[r2SCAN+rVV10] La₂Se₃ (Pnma, #62), temperature: 600 K: phononic part of the thermal conductivity for heat flow along the crystallographic a axis = 1.2 W m⁻¹ K⁻¹, κ_lat (b axis) = 1.6 W m⁻¹ K⁻¹, κL,c = 1.1 W m⁻¹ K⁻¹
[r2SCAN] La₄FeOS₆ (Cm, #8), temperature: 300 K: phononic part of the thermal conductivity for heat flow along the crystallographic a axis = 0.72 W m⁻¹ K⁻¹, κ_lat (b axis) = 0.68 W m⁻¹ K⁻¹, κL,c = 0.91 W m⁻¹ K⁻¹
[r2SCAN] Ca₃AlN₃ (Cmce, #64), temperature: 600 K: lattice contribution to the thermal conductivity = 2.5 W m⁻¹ K⁻¹, lattice contribution to thermal conductivity in the isotopically pure limit = 2.5 W m⁻¹ K⁻¹, lattice thermal conductivity of a polycrystal with 100 nm grains = 2.2 W m⁻¹ K⁻¹, lattice thermal diffusivity = 0.93 mm²/s, CV = 2.73 MJ/(m³ K), anharmonic phonon linewidth as a percentage of phonon frequency (weighted by heat capacity) = 5.5
[r2SCAN] DyWB₄ (Pbam, #55), temperature: 600 K: lattice contribution to the thermal conductivity = 15 W m⁻¹ K⁻¹, lattice contribution to thermal conductivity in the isotopically pure limit = 16 W m⁻¹ K⁻¹, lattice thermal conductivity of a polycrystal with 100 nm grains = 8.0 W m⁻¹ K⁻¹, lattice thermal diffusivity = 4.3 mm²/s, CV = 3.47 MJ/(m³ K), anharmonic phonon linewidth as a percentage of phonon frequency (weighted by heat capacity) = 0.94